DFT results

When a two-dimensional crystal of trigonal Bi1 Ge1 Te3 (P-31m, No. 162) (3 layers) is calculated with r²SCAN+D3(BJ)-ATM, the cleavage energy is 0.24 J m⁻².

We ran r²SCAN+rVV10 on C9H11AlO2Se (P-1) and found that its K0 is 10 GPa.

We ran HSE06 on monoclinic Cl1 I1 Y1 (C2/m, No. 12) and found that its computed Eg (monolayer) is 1.11 eV.

We ran HSE03 on orthorhombic zirconium ruthenium silicide ZrRu6Si5 (Cmmm, No. 65) and found that its mean atomic volume is 13.0 Å3/atom.

We ran HSE06 on cubic HfNiCuIn intermetallic (F-43m, No. 216) and found that its K0 is 142 GPa.

When orthorhombic strontium hafnium nitride SrHf4N6 (Cmcm, No. 63) is calculated with HSE06, the computed smallest direct gap is 1.39 eV, the computed Eg (with SOC) is 1.39 eV and the computed min. direct gap (incl. SOC) is 1.39 eV.

When Sc2MgPt4Ga (P4/mmm) is calculated with r2SCAN, the electric field gradient Vzz at Mg is 0.75 ×10²¹ V/m², the asymmetry parameter of the electric field gradient at Mg is 0.00, the absolute value of eQV_zz/h at the magnesium nucleus is 3.59 MHz and the position of the highest-frequency peak in the magnesium NQR spectrum is 1.08 MHz.

When trigonal platinum palladium telluride PtPdTe4 (P-3m1, No. 164) is calculated with PET-OMat-S (machine-learned potential), the K0 is 54 GPa.